Simulation summary

rhombohedral ThH2Br2 (R-3m, no. 166); r2SCAN+rVV10; layer ionisation energy 7.41 eV; layer electron affinity 4.02 eV; layer thickness between outermost nuclei 4.41 Å; layer strain when freed 0.0 %; layer spacing in the crystal 8.16 Å; shortest contact between layers 3.75 Å
Sn(IO$_3$)$_4$ (tin(IV) iodate) (P$\bar{1}$); r2SCAN+rVV10; layer ionisation energy 6.92 eV; layer electron affinity 3.53 eV; layer thickness between outermost nuclei 6.83 Å; layer spacing in the crystal 8.33 Å; shortest contact between layers 2.60 Å